Computed values

* TlPr2MnTe5 (P2/c, No. 13): r2SCAN meta-GGA unit cell volume 1194 Å³, number of formula units Z 4
* orthorhombic L-cysteine (C3H7NO2S): r2SCAN+rVV10 conventional cell volume (56 atoms) 515.8 Å³
* L10 CuNi (P4/mmm): MEAM (force field) unit cell volume (2 atoms) 22.70 Å³
* Ca4Ta3NbN8 (R-3m, No. 166): r2SCAN meta-GGA cell volume V (hexagonal axes, 48 atoms) 577.9 Å³